According to r2SCAN+rVV10, C₁₅H₁₁NO₂S (P-1) has a unit cell volume (Z = 2) of 599.4 Å³. At the HSE06 hybrid DFT level, YInCO (R-3m) shows a unit cell volume (hexagonal axes, Z = 6) of 373.0 Å³. At the r2SCAN+rVV10 level, Li2AgSb (F-43m) shows a unit cell volume (16 atoms) of 285.8 Å³. According to r2SCAN meta-GGA, Ti3Bi2 (R-3m) has a unit cell volume (hexagonal axes) of 647.1 Å³ and a number of atoms in the cell of 30. According to HSE06 hybrid DFT, RuNi₅Si₆ (Pmm2) has a unit cell volume (Z = 1) of 139.0 Å³. At the r2SCAN meta-GGA level, Hf3ZrZn8 (P3m1) shows a unit cell volume of 194.9 Å³ and a number of atoms in the cell of 12. According to r2SCAN+rVV10, PbF₂ (P-62c) has a unit cell volume of 281.3 Å³ and a number of formula units Z of 6. At the optB88-vdW level, AgScSe₂ (R-3m) shows a unit cell volume (hexagonal axes, Z = 3) of 317.4 Å³.